DFT results

Calculations on DyBr₃ (C2/m) with HSE06 (remark: 4f levels left out) yield a theoretical Eg (direct) of 4.89 eV.
Calculations on Cs₂Li₂NpSe₄ (C2/m) with r2SCAN+rVV10 yield a theoretical Eg (direct) of 1.41 eV and a theoretical electronic band gap Eg with SOC included of 1.11 eV.